{"formula": "Mg₂₄Zn₇BeTe₃₂", "sg": "P4̄3m", "xc": "HSEsol", "unit cell volume (64 atoms) [Å³]": 2024, "volume per atom [Å³]": 31.62}
{"formula": "InAl₅N₆", "sg": "R3", "xc": "DFT (r2SCAN)", "unit cell volume (hexagonal axes, 36 atoms) [Å³]": 401.7}
{"formula": "NaLuO₂", "sg": "I4₁/amd", "xc": "MACE-MPA-0+D3(BJ) (machine-learned potential)", "unit cell volume (16 atoms) [Å³]": 201.4}
{"formula": "Hg-1212 (Ba₂CaCu₂HgO₆)", "xc": "DFT (r2SCAN)", "unit cell volume [Å³]": 191.4, "number of atoms in the cell": 12}
{"formula": "BiOI", "sg": "Pnma", "xc": "r2SCAN+rVV10", "unit cell volume [Å³]": 305.9, "number of atoms in the cell": 12, "volume per atom [Å³]": 25.49}
{"formula": "TaMo3S7Te", "sg": "Cm", "xc": "PBE+D3(BJ)", "unit cell volume [Å³]": 442.8, "number of atoms in the cell": 24}
{"formula": "HfZrSi₂Se₂", "sg": "P4mm", "xc": "r2SCAN+rVV10", "unit cell volume (6 atoms) [Å³]": 111.1}
{"formula": "AuF", "sg": "I4₁/amd", "xc": "PET-OMAD-S (machine-learned potential)", "unit cell volume [Å³]": 295.0, "number of atoms in the cell": 16}
{"formula": "YGa2Al3N6", "sg": "Cm", "xc": "DFT (PBE)", "unit cell volume [Å³]": 291.7, "number of atoms in the cell": 24}
{"formula": "IrSbAs", "sg": "P2₁/c", "xc": "DFT (r2SCAN)", "unit cell volume [Å³]": 240.0, "number of atoms in the cell": 12, "volume per atom [Å³]": 20.00}
{"formula": "Mo₈NiP₃", "sg": "P1", "xc": "DFT (r2SCAN)", "unit cell volume (Z = 4) [Å³]": 677.3, "volume per atom [Å³]": 14.11}
{"formula": "PbGe11", "sg": "P3m1", "xc": "DFT (PBE)", "unit cell volume [Å³]": 303.8, "number of atoms in the cell": 12}
{"formula": "Al₅PAs₄", "sg": "I4̄", "xc": "DFT (r2SCAN)", "unit cell volume [Å³]": 447.8, "number of formula units Z": 2}
{"formula": "YBiO₂I₂", "sg": "P4mm", "xc": "DFT (LDA)", "unit cell volume [Å³]": 136.9, "number of atoms in the cell": 6, "volume per atom [Å³]": 22.82}
{"formula": "wurtzite CdSe", "sg": "P6₃mc", "xc": "DFT (PBEsol)", "unit cell volume [Å³]": 113.0, "number of atoms in the cell": 4}
{"formula": "Mg2Zn5Se2Te5", "sg": "R3m", "xc": "DFT (PBEsol)", "unit cell volume (hexagonal axes, 42 atoms) [Å³]": 1159}
{"formula": "Rb₂LiRhBr₆", "sg": "Fm3̄m", "xc": "DFT (PBEsol)", "unit cell volume [Å³]": 1112, "number of formula units Z": 4}
{"formula": "ReBe2", "sg": "P63/mmc", "xc": "DFT (r2SCAN)", "unit cell volume (Z = 4) [Å³]": 116.9}
{"formula": "KAsO₃", "sg": "R3̄", "xc": "DFT (r2SCAN)", "unit cell volume (hexagonal axes, Z = 18) [Å³]": 1732, "volume per atom [Å³]": 19.25}
{"formula": "InGaB₂N₄", "sg": "I4̄2m", "xc": "PET-OMat-S (machine-learned potential)", "unit cell volume [Å³]": 150.2, "number of atoms in the cell": 16, "volume per atom [Å³]": 9.389}
{"formula": "BaPdF4", "sg": "I4/mcm", "xc": "MACE-MPA-0 (machine-learned potential)", "unit cell volume [Å³]": 438.3, "number of formula units Z": 4}
{"formula": "ilmenite-type LiNbO₃", "sg": "R3̄", "xc": "PET-OMat-S (machine-learned potential)", "unit cell volume (hexagonal axes, Z = 6) [Å³]": 348.6}
{"formula": "BaSrZr₂O₆", "sg": "Amm2", "xc": "PET-OMat-S (machine-learned potential)", "unit cell volume [Å³]": 297.4, "number of formula units Z": 2}
{"formula": "Ba₃Ru₂Nb₂O₁₂", "sg": "P4/mmm", "xc": "DFT (r2SCAN)", "unit cell volume (19 atoms) [Å³]": 256.7}